First-principles data

HSE06 run on rhombohedral ScSbO3 (R-3, rhombohedral) finished: total magnetic moment per atom = 0.00 μB per atom
r2SCAN run on hexagonal Y3Pd2Ga3Ge (P-62m, hexagonal) (remark: metallic, and in good metals electrons carry most of the heat) finished: bulk/shear modulus ratio = 2.02, P-wave velocity VP = 4.69 km s⁻¹, speed of sound (transverse waves) = 2.56 km s⁻¹, average speed of sound = 2.86 km s⁻¹, TD = 313 K, κL,min = 0.74 W m-1 K-1